Task: estimate the PBEsol result for SrGaB2S3O3 [P1].
Answer: unit cell volume (10 atoms) 151.0 Å³

Q: What does PET-OMat-S (machine-learned potential) give for InPt2As [Pmn21]?
A: The unit cell volume (Z = 2) is 147.6 Å³ and the volume per atom is 18.45 Å³.

Q: What does PET-MAD-S 1.6 (machine-learned potential) give for YNa2KCl6 [R3]?
A: The unit cell volume (hexagonal axes, 30 atoms) is 846.5 Å³ and the volume per atom is 28.22 Å³.

Task: estimate the r2SCAN+D3(BJ)-ATM result for Hf3S3SeTe2 [P31m].
Answer: unit cell volume 235.0 Å³ and number of atoms in the cell 9